DFT results

[MACE-MPA-0 (machine-learned potential)] La4Pb2O (lanthanum lead oxide) [I4/mmm]: minimum optical phonon frequency ω_min at the Γ point (imaginary modes negative) = -61.22 1/cm
[HSE06] Mg-Zn compound Mg2Zn3 [R-3m]: minimum optical phonon frequency ω_min at the Γ point (imaginary modes negative) = 54.10 1/cm
[optB88-vdW] cubic perovskite calcium titanium trioxide (remark: doubtful: the result may have an error that comes from the set-up or the analysis): minimum optical phonon frequency ω_min at the Γ point (imaginary modes negative) = -140.4 1/cm
[r2SCAN+D3(BJ)] Rb2TeO4 (rubidium tellurate) [I4/mmm]: minimum optical phonon frequency ω_min at the Γ point (imaginary modes negative) = 100.5 1/cm, ⟨ε_∞⟩ = 3.424, polarization-averaged long-wavelength refractive index = 1.851, optical anisotropy Δn (n_e − n_o) = -0.136
[r²SCAN] ScTa5 [P-62m]: minimum optical phonon frequency ω_min at the Γ point (imaginary modes negative) = -32.01 1/cm
[r²SCAN] GaIn6P2As5 [R3m]: minimum optical phonon frequency ω_min at the Γ point (imaginary modes negative) = 27.27 1/cm, κ_l,avg (300 K) = 16.07 W m⁻¹ K⁻¹, κ_L perpendicular to c at 300 K = 16.84 W m⁻¹ K⁻¹, κ_L along the c axis at 300 K = 14.53 W m⁻¹ K⁻¹, orientation-averaged phonon thermal conductivity at 300 K for isotopically pure material = 16.11 W m⁻¹ K⁻¹
[PET-OMAD-S (machine-learned potential)] Nb-W-Mo compound NbWMo2 [Imm2]: minimum optical phonon frequency ω_min at the Γ point (imaginary modes negative) = 150.8 1/cm
[r²SCAN] InLiSSe [I212121], [100] axis strained uniaxially by -1.5%: minimum optical phonon frequency ω_min at the Γ point (imaginary modes negative) = 76.00 1/cm, ⟨ε_∞⟩ = 5.026, polarization-averaged long-wavelength refractive index = 2.242
[PBEsol] hexagonal Pd2Ge [P-62m], biaxial ε_∥ = -2%, (0001) plane: minimum optical phonon frequency ω_min at the Γ point (imaginary modes negative) = 62.60 1/cm
[PBEsol] Ta-Fe-Pt-Pd compound TaFePtPd [I-4m2], biaxial ε_∥ = -2%, (001) plane: minimum optical phonon frequency ω_min at the Γ point (imaginary modes negative) = 118.8 1/cm
[PET-OMat-S (machine-learned potential)] Ta-Pt compound Ta2Pt [I4/mcm]: minimum optical phonon frequency ω_min at the Γ point (imaginary modes negative) = 73.00 1/cm
[r²SCAN] CdGaAsS [R3m]: minimum optical phonon frequency ω_min at the Γ point (imaginary modes negative) = 52.09 1/cm
[PET-OMat-S (machine-learned potential)] Al2In2P3As [R3m], using the In2Ga2P3As cell parameters: minimum optical phonon frequency ω_min at the Γ point (imaginary modes negative) = 40.46 1/cm
[PBEsol] AuInTe2 (gold indium telluride) [P1], biaxial ε_∥ = +1.6%, (001) plane: minimum optical phonon frequency ω_min at the Γ point (imaginary modes negative) = 17.07 1/cm
[PBEsol] Al2PSb [R3m]: minimum optical phonon frequency ω_min at the Γ point (imaginary modes negative) = 41.38 1/cm
[r2SCAN+D3(BJ)] ZnHfF6 (zinc hafnium fluoride) [R-3]: minimum optical phonon frequency ω_min at the Γ point (imaginary modes negative) = 112.0 1/cm, ⟨ε_∞⟩ = 2.260, polarization-averaged long-wavelength refractive index = 1.504, optical anisotropy Δn (n_e − n_o) = 0.013